DFT results

Task: estimate the r2SCAN+rVV10 result for C8H4MnO4 (space group P2/c).
Answer: largest sphere-integrated spin magnetic moment 4.14 μB